Simulation summary

Within HSE06, Ru2AuAl3 in Cmmm is found to have a cell volume of 165.2 Å³ and a number of formula units Z of 2.

Within HSE06, tetragonal Pd2SrSiAs in I4mm, No. 107 is found to have a cell volume (10 atoms) of 189.2 Å³.

tetragonal HfMo3CN3 in P4mm, No. 99 was studied in r2SCAN, where its cell volume (8 atoms) equals 84.82 Å³.

Within r2SCAN+rVV10, monoclinic PdNb2Se4S2 in C2/m, No. 12 is found to have a cell volume (Z = 2) of 386.5 Å³ and a volume per atom of 21.47 Å³.

Within r2SCAN, NiThS in P63/mmc is found to have a cell volume of 106.4 Å³ and a number of atoms in the cell of 6.

Within MACE-MPA-0 (machine-learned potential), Zr2CSe MAX phase is found to have a cell volume of 133.1 Å³, a number of atoms in the cell of 8 and a volume per atom of 16.64 Å³.

trigonal AlKSbH in P3m1, No. 156 was studied in r2SCAN+rVV10, where its cell volume (4 atoms) equals 98.36 Å³ and its volume per atom equals 24.59 Å³.

Within r2SCAN, kesterite ZnAg2GeS4 is found to have a cell volume of 343.8 Å³ and a number of atoms in the cell of 16.

LiY2Cr3O6(CO3)2 in P-1 was studied in r2SCAN, where its cell volume (20 atoms) equals 222.2 Å³.

Within MACE-MPA-0 (machine-learned potential), orthorhombic Y4O3 in Fmmm, No. 69 is found to have a cell volume (28 atoms) of 461.5 Å³.

HfPtSi in Pnma was studied in r2SCAN, where its cell volume equals 191.6 Å³ and its number of atoms in the cell equals 12.

Within PET-OMat-S (machine-learned potential), rhombohedral Bi2IrLiO6 in R3, No. 146 is found to have a cell volume (hexagonal axes) of 396.5 Å³, a number of formula units Z of 3 and a volume per atom of 13.22 Å³.

trigonal Al3CuAg in P3m1, No. 156 was studied in MACE-MPA-0 (machine-learned potential), where its cell volume (Z = 1) equals 82.85 Å³.

orthorhombic PtSnSe4 in Imma, No. 74 was studied in PET-OMAD-S (machine-learned potential), where its cell volume (Z = 4) equals 594.1 Å³.

cubic zinc sulfide was studied in PET-OMat-S (machine-learned potential), where its cell volume equals 161.7 Å³, its number of formula units Z equals 4 and its volume per atom equals 20.21 Å³.

tetragonal Bi2SnCa in P4/mmm, No. 123 was studied in r2SCAN, where its cell volume equals 118.1 Å³ and its number of atoms in the cell equals 4.

Within r2SCAN, langbeinite-type Be3Mg2K2F12 is found to have a cell volume (Z = 4) of 954.6 Å³.

Ru2TiGe in Fm-3m was studied in rVV10, where its cell volume (16 atoms) equals 229.6 Å³.

cubic Al3Cu in Pm-3n, No. 223 was studied in PBEsol, where its cell volume (8 atoms) equals 119.5 Å³.

Within r2SCAN, La3O4 in R-3m is found to have a cell volume (hexagonal axes, Z = 3) of 421.3 Å³.

AuSb in Pmma was studied in r2SCAN+rVV10, where its cell volume equals 178.6 Å³, its number of formula units Z equals 4 and its volume per atom equals 22.32 Å³.

Within r2SCAN, rhombohedral CuBa3NaTe4 in R3m, No. 160 is found to have a cell volume (hexagonal axes) of 1030 Å³ and a number of atoms in the cell of 27.

Within r2SCAN, orthorhombic Co2IrNb in Ama2, No. 40 is found to have a cell volume of 211.6 Å³, a number of formula units Z of 4 and a volume per atom of 13.22 Å³.

Within r2SCAN+U+rVV10, tetragonal MnCs2Cl5 in P4/mmm, No. 123 is found to have a cell volume (8 atoms) of 258.6 Å³.

wurtzite magnesium telluride was studied in PBEsol, where its cell volume equals 133.6 Å³, its number of formula units Z equals 2 and its volume per atom equals 33.40 Å³.

beta-mercury sulfide in F-43m, No. 216 was studied in PBEsol, where its cell volume (8 atoms) equals 204.7 Å³ and its volume per atom equals 25.59 Å³.

CsLiF2 in Pnma was studied in r2SCAN, where its cell volume equals 286.1 Å³ and its number of formula units Z equals 4.

Within r2SCAN, Ti3InAl2 in P4/mmm is found to have a cell volume (6 atoms) of 102.0 Å³ and a volume per atom of 17.00 Å³.

orthorhombic GaLiSeS in I2_12_12_1, No. 24 was studied in WC, where its cell volume equals 345.5 Å³ and its number of formula units Z equals 4.

Within PBEsol, orthorhombic Mo4W3 in Fmm2, No. 42 is found to have a cell volume (28 atoms) of 434.6 Å³.

rhombohedral ordered Hf0.4Zr0.6O2 in R-3m, No. 166 was studied in PET-MAD-S 1.6+D3(BJ) (machine-learned potential), where its cell volume (hexagonal axes) equals 485.3 Å³ and its number of atoms in the cell equals 45.

rhombohedral InSc2Te in R3m, No. 160 was studied in PBEsol, where its cell volume (hexagonal axes) equals 294.0 Å³ and its number of atoms in the cell equals 12.